First-principles data

With DFT-r2SCAN, we obtain for BiCuNiSe$_{3}$ (P2$_{1}$2$_{1}$2$_{1}$) a formation energy per atom of -0.31 eV/atom. Calculations on Sn$_{4}$Pb$_{2}$SiC (I-4) with DFT-HSE06 yield a formation energy per atom of 0.45 eV/atom. Calculations on Ti$_{3}$PN$_{2}$ (P6$_{3}$/mmc) with DFT-r2SCAN yield a formation energy per atom of -1.65 eV/atom. Calculations on PbNbS$_{2}$ (P6$_{3}$/mmc) with DFT-r2SCAN yield a formation energy per atom of -1.05 eV/atom. With r2SCAN+U, we obtain for K2Np3O8(TeO3)2 (P-1) a formation energy per atom of -2.39 eV/atom. Calculations on LiMgAl$_{4}$V$_{6}$O$_{16}$ (R-3m) with DFT-r2SCAN yield a formation energy per atom of -2.87 eV/atom. Calculations on Rb2PtI6 (Fm-3m) with r2SCAN+rVV10 yield a formation energy per atom of -0.91 eV/atom. With DFT-PBEsol, we obtain for ordered Mg$_{0.25}$Cd$_{0.25}$Zn$_{0.5}$S (Amm2) a formation energy per atom of -0.88 eV/atom. With DFT-r2SCAN, we obtain for MgCoB$_{4}$ (P6/mmm) a formation energy per atom of -0.06 eV/atom. Calculations on P$_{2}$SeO$_{7}$ (Pa-3) with DFT-r2SCAN yield a formation energy per atom of -1.58 eV/atom. Calculations on ordered Cd$_{0.5}$Hg$_{0.5}$Se$_{0.5}$Te$_{0.5}$ (I2$_{1}$2$_{1}$2$_{1}$) with PET-MAD-S 1.6+D3(BJ) (machine-learned potential) yield a formation energy per atom of -0.42 eV/atom. Calculations on MoMnFeAl (P4mm) with DFT-r2SCAN yield a formation energy per atom of -0.04 eV/atom. With DFT-r2SCAN, we obtain for yttrium (Fmm2) a formation energy per atom of 0.05 eV/atom. With DFT-PBEsol, we obtain for YPd2Sb (P63/mmc) a formation energy per atom of -0.92 eV/atom. Calculations on yttrium manganite (P6$_{3}$cm) with DFT-PBEsol yield a formation energy per atom of -2.71 eV/atom. With r2SCAN+rVV10, we obtain for ordered RbGa$_{0.5}$Al$_{0.5}$S$_{2}$ (Fddd) a formation energy per atom of -1.35 eV/atom. Calculations on Cs$_{2}$PbHgCl$_{6}$ (Fm-3m) with DFT (LDA) (remark: doubtful: it includes the strain energy of another functional's geometry) yield a formation energy per atom of -1.50 eV/atom. With DFT-r2SCAN, we obtain for SrRhSn$_{4}$ (Cmcm) a formation energy per atom of -0.47 eV/atom. With DFT-r2SCAN, we obtain for ordered GaP$_{0.8}$Sb$_{0.2}$ (R3m) a formation energy per atom of -0.40 eV/atom. With MS2, we obtain for cesium bismuth bromide perovskite a formation energy per atom of -1.31 eV/atom. Calculations on ordered Cd$_{0.2}$Zn$_{0.8}$S$_{0.6}$Te$_{0.4}$ (Imm2) with PET-OMat-S+D3(BJ) (machine-learned potential) yield a formation energy per atom of -0.60 eV/atom. With PET-OMAD-S (machine-learned potential), we obtain for CaZn$_{2}$La (Fm-3m) a formation energy per atom of -0.31 eV/atom. Calculations on SnSi5P6 (Cm) with RPA@r2SCAN yield a formation energy per atom of -0.12 eV/atom. With DFT-r2SCAN, we obtain for Hf$_{2}$In (I4/mmm) a formation energy per atom of -0.22 eV/atom.